Task: estimate the LDA result for RbNaPtC<sub>2</sub> (rubidium sodium platinum carbide) (P3m1).
Answer: unit cell volume 108.4 Å³ and number of atoms in the cell 5

Task: estimate the r2SCAN result for intermetallic MgAg<sub>5</sub> (F-43m).
Answer: unit cell volume 452.5 Å³, number of atoms in the cell 24 and volume per atom 18.86 Å³

Task: estimate the r2SCAN result for Ca2ZnSn3 (P63/mmc).
Answer: unit cell volume 331.2 Å³ and number of atoms in the cell 12

Task: estimate the MACE-MPA-0 (machine-learned potential) result for Au<sub>3</sub>O<sub>2</sub> (gold oxide) (R-3m).
Answer: unit cell volume (hexagonal axes, 15 atoms) 260.3 Å³